Computed values

HSE06 hybrid DFT predicts that the O self-interstitial (Oᵢ) in amorphous gallium-oxygen (40 at.% Ga and 60 at.% O) (mean across sites) (remark: this method missed its lab check; a learned potential made the glass; only 3 of 6 sites gave a value) has an unrelaxed charge transition level from E_VBM, 0 → +1 in the 0 geometry of 0.02 eV and a vertical CTL (0 → +1) depth from the CBM of 3.74 eV. HSE06 hybrid DFT predicts that Se incorporated on the Si site (SeSi) in amorphous hafnium-silicon-nitrogen-oxygen (18.2 at.% Hf, 18.2 at.% Si, 18.2 at.% N and 45.5 at.% O) (mean across sites) (remark: this method missed its lab check in oxides; a learned potential made the glass; only 3 of 6 sites gave a value) has an unrelaxed charge transition level from E_VBM, 0 → -1 in the 0 geometry of 4.49 eV and a vertical CTL (0 → -1) depth from the CBM of 0.03 eV. HSE06 hybrid DFT gives interstitial Li (Liᵢ) in amorphous silicon-nitrogen-oxygen (40 at.% Si, 40 at.% N and 20 at.% O) (mean across sites) (remark: this method missed its lab check in oxides; a learned potential made the glass; only 1 of 6 sites gave a value) an unrelaxed charge transition level from E_VBM, 0 → +1 in the 0 geometry of 1.23 eV and a vertical CTL (0 → +1) depth from the CBM of 3.01 eV. HSE06 hybrid DFT predicts that interstitial Co (Coᵢ) in amorphous zirconium-oxygen (33.3 at.% Zr and 66.7 at.% O) (mean across sites) (remark: this method missed its lab check; a learned potential made the glass; often inside a band) has an unrelaxed charge transition level from E_VBM, +2 → +3 in the +2 geometry of 0.16 eV and a vertical CTL (+2 → +3) depth from the CBM of 5.05 eV.